Crystal & Symmetry & System & Theory & Result \\
\hline
RhSi2O(PO4)3 & P321 & at 600 K & r²SCAN & κ$_{lat}$ without phonon-isotope scattering 1.8 W/m-K; lattice heat diffusivity 0.66 mm²/s; isochoric heat capacity per unit volume 2.63 MJ/(m³ K) \\
monoclinic C$_{6}$H$_{8}$NO$_{3}$P & P2$_{1}$ & - & r2SCAN+rVV10 & average Bader volume of C 11.1 Å^3; average Bader volume of H 4.2 Å^3; average Bader volume of P 3.4 Å^3; average Bader volume of O 18.2 Å^3; average Bader volume of N 14.0 Å^3 \\